compound; symmetry; system; method; remark; result
Y2HfO5; C2/c; -; r²SCAN shifted to the HSE06 gap; -; "refractive index n (λ → ∞) 1.93; ion-clamped dielectric constant 3.71; refractive index at 589 nm 1.96; birefringence in the long-wavelength limit 0.062; birefringence at 589 nm 0.066; Abbe value 46"
ZnInAlTe2Se2; C2; -; r²SCAN+rVV10; -; "effective mass of holes in the a direction 0.16 m₀; b-axis hole effective mass 1.5 m₀; effective mass of holes along c* 9.8 m₀"
Ta5CrFe4; P4/mmm; -; r²SCAN; metallic, and in good metals electrons carry most of the heat; "bulk-to-shear modulus ratio 2.41; longitudinal sound velocity vL 4.94 km/s; transverse speed of sound 2.55 km/s; mean sound speed 2.86 km/s; θ_Debye 350 K; minimum lattice thermal conductivity 0.94 W/(m·K)"
HfSe1.5S1.5; P21/m; random alloy; r²SCAN+rVV10; -; formation enthalpy -1.27 eV atom⁻¹
RbYbI3; Pnma; -; r²SCAN+rVV10 shifted to the HSE06 gap; -; "refractive index at 589 nm for light polarized along a 1.89; RI at 589 nm (along b) 1.93; n (E ∥ c, λ = 589 nm) 1.89"
Cs2Lu2Sb2S; I4/mmm; -; r²SCAN+rVV10; -; "Cs 5p orbital occupancy per atom 6.0; band center ε_5p − EF of occupied Cs states -9.70 eV; Lu 5d orbital occupancy per atom 2.0; Lu 4f orbital occupancy per atom 14; band center ε_4f − EF of occupied Lu states -5.43 eV; Sb 5s orbital occupancy per atom 1.6"
LiErS2; R-3m; -; r²SCAN; -; bulk modulus K 53 GPa
VB3; R-3m; -; r²SCAN; -; "a 2.936 Å; c-axis length 24.98 Å; calculated density 4.456 g/cc; mean nearest-neighbour distance 1.820 Å"
ScCrS3; R-3; T = 300 K; r²SCAN; -; "frequency below which phonons contribute 50% of κL 74 1/cm; frequency below which phonons contribute 90% of κL 191 1/cm"
CuZnSn; F-43m; -; r²SCAN; -; "copper 3d density of states at the Fermi energy per eV per copper atom 0.083; zinc 3d density of states at the Fermi energy per eV per zinc atom 0.010; tin 5s density of states at the Fermi energy per eV per tin atom 0.056; tin 5p density of states at the Fermi energy per eV per tin atom 0.48"
tetragonal YOF; -; neutral point defect V_F, F-rich; r²SCAN; -; "formation energy of the unrelaxed defect 6.86 eV; change in net magnetisation 1 μ_B"
Ta2Nb4As3P3; Cm; -; PET-OMAD-S (machine-learned potential); -; "modulus of rigidity (Hill average) 89.88 GPa; VRH Young's modulus 230.1 GPa; Hill-averaged Poisson ratio 0.280; polycrystalline longitudinal sound velocity 5.750 km/s; polycrystalline transverse sound velocity 3.178 km/s; elastic-constant Debye temperature TD 415.4 K"
orthorhombic SiSe2; -; neutral point defect V_Si, Si-rich; r²SCAN+rVV10; -; change in net magnetisation 0.0 μ_B
Zr2PdSi2; Immm; pressurized to 6 GPa; v2-sregTM; -; DOS within ~0.2 eV of EF 0.592 states/eV per atom
Ti2SiSbTe2; P-4m2; with the lattice vectors of Ti2SiAsTe2; DFT-LDA; -; DOS within ~0.2 eV of EF 0.458 states/eV per atom
ScNbGe; P4/nmm; -; r²SCAN; -; mean ε2 over 800–2500 nm (interband only, no Drude term) 21
C6H4N2O4; P2_1/c; -; rVV10; -; median energy of optical transitions 5.173 eV
Mg2Zn2Se3Te; Cm; -; GGA-PBEsol; -; calculated minimum direct band gap 1.401 eV
RbBa2SbO5; Immm; -; r²SCAN shifted to the HSE06 gap; -; "absorption threshold for vertical transitions at α = 1 μm⁻¹ 4.96 eV; calculated absorption edge offset above Eg 0.74 eV; absorption threshold for vertical transitions at α = 10 μm⁻¹ 5.33 eV; direct absorption coefficient at 589 nm 0.00 per μm; ideal solar cell efficiency η (thickness L = 0.5 μm, direct absorption) 0.0 %"
KAgTe; P4/nmm; -; r²SCAN+rVV10; -; formation enthalpy -0.73 eV atom⁻¹
CaMg8Cu4; I4/mmm; -; r²SCAN; -; "optical reflectivity R at 450 nm 68 %; optical reflectivity R at 550 nm 75 %; optical reflectivity R at 633 nm 79 %; optical reflectivity R at 650 nm 80 %"
Y6MgFe2; Immm; -; r²SCAN; -; calculated band gap 0.00 eV
Fe2Ni3Pt3; Pmmm; -; r²SCAN; -; site-resolved magnetic moment (Fe) 3.41 μ_B
InBi; P4/nmm; -1% uniaxial strain along [110]; GGA-PBEsol; doubtful: it relaxed to a cell whose proportions differ from the given one's by over 8%; "DOS within ~0.2 eV of EF 0.266 states/eV per atom; average band velocity magnitude at EF 6.663 10⁵ m/s; total energy per atom referenced to zero strain 0.631 meV/atom; σ (uniaxial, tension positive) -0.584 GPa"
Li2SrNb2O7; Cmcm; -; r²SCAN; -; "energy above the convex hull 6 meV/atom; energy of cohesion 6.06 eV atom⁻¹; calculated density 4.71 g/cc"
MoNi3; R-3m; -; MACE-MPA-0 (machine-learned potential); -; formation enthalpy 0.13 eV atom⁻¹
ScCoNiB2; I-4m2; -; r²SCAN; -; "electric field gradient Vzz at Sc -2.60 ×10²¹ V/m²; EFG asymmetry parameter η at the Sc site 0.00; absolute value of the nuclear quadrupole coupling constant of scandium 13.8 MHz; highest ν_NQR(Sc) 2.97 MHz; electric field gradient Vzz at Co -1.23 ×10²¹ V/m²; EFG asymmetry parameter η at the Co site 0.00"
C9H10N4S2; P-1; -; r²SCAN+rVV10; -; bulk modulus K 11 GPa
GdIn3; Pm-3m; (111) facet, GdIn3-terminated, with GdIn3 beneath; r²SCAN; -; scalar surface stress ½ Tr f (positive if tensile) 1.4 N/m
Cd(0001)/Si-terminated La2SiO5(010) (X1 oxyorthosilicate type) interface; -; -; r²SCAN+rVV10; -; metal–substrate distance 2.33 Å
Zr3IrAu2Al3; P-62m; -; r²SCAN; -; "Im ε_inter at ħω = 3 eV 12; Im ε_inter at ħω = 5 eV 9.5"
PtCu3; Pm-3m; point defect Re_Pt, 1/8 substitution; HSE; -; DOS within ~0.4 eV of EF 0.351 states/eV per atom